With r2SCAN + spin-orbit coupling, we obtain for CdO (P3m1) (remark: The undoped crystal's own electrons and holes change the coefficient by 10 μV/K or more up to 10¹⁹ per cm³ at 300 K, up to 10²⁰ at 600 K and up to 10²⁰ at 900 K, and the second set's often at heavier doping and lower temperature too. Those values, of which some even have their sign reversed, hang on the gap, and on giving electrons and holes the same relaxation time. r2SCAN usually makes a gap too narrow) a undoped conductivity over relaxation time (a, 300 K) of 0.23 ×10¹⁸ per Ω m s, a undoped conductivity over relaxation time (a, 600 K) of 1.2 ×10¹⁸ per Ω m s, a undoped conductivity over relaxation time (a, 900 K) of 2.8 ×10¹⁸ per Ω m s, a undoped conductivity over relaxation time (c, 300 K) of 0.17 ×10¹⁸ per Ω m s, a undoped conductivity over relaxation time (c, 600 K) of 1.0 ×10¹⁸ per Ω m s and a undoped conductivity over relaxation time (c, 900 K) of 2.2 ×10¹⁸ per Ω m s.
With HSE06 + spin-orbit coupling, we obtain for AgInSSe (I2₁2₁2₁) a undoped conductivity over relaxation time (900 K) of 0.0026 ×10¹⁸ per Ω m s.
Calculations on Ba₂Cu₂S₅Th (C2/m) with HSE06 + spin-orbit coupling yield a undoped conductivity over relaxation time (best conducting, 900 K) of 0.00025 ×10¹⁸ per Ω m s, a undoped conductivity over relaxation time (second, 900 K) of 0.00016 ×10¹⁸ per Ω m s and a undoped conductivity over relaxation time (third, 900 K) of 6.2e-05 ×10¹⁸ per Ω m s.
Calculations on As (Cmce) with HSE06 + spin-orbit coupling yield a undoped conductivity over relaxation time (a, 300 K) of 0.0014 ×10¹⁸ per Ω m s, a undoped conductivity over relaxation time (a, 600 K) of 0.060 ×10¹⁸ per Ω m s, a undoped conductivity over relaxation time (a, 900 K) of 0.34 ×10¹⁸ per Ω m s, a undoped conductivity over relaxation time (b, 300 K) of 0.0082 ×10¹⁸ per Ω m s, a undoped conductivity over relaxation time (b, 600 K) of 0.35 ×10¹⁸ per Ω m s and a undoped conductivity over relaxation time (b, 900 K) of 1.6 ×10¹⁸ per Ω m s.
With r2SCAN + spin-orbit coupling, we obtain for Nb2NiSe2S4 (C2/m) (remark: The undoped crystal's own electrons and holes change the coefficient by 10 μV/K or more up to 10²¹ per cm³ at 300 K, up to 10²¹ at 600 K and up to 10²¹ at 900 K, and the second set's often at heavier doping and lower temperature too. Those values, of which some even have their sign reversed, hang on the overlap, and on giving electrons and holes the same relaxation time. r2SCAN can close a real gap. HSE06 gives these bands no gap) a undoped conductivity over relaxation time (300 K) of 95 ×10¹⁸ per Ω m s, a undoped conductivity over relaxation time (600 K) of 91 ×10¹⁸ per Ω m s and a undoped conductivity over relaxation time (900 K) of 89 ×10¹⁸ per Ω m s.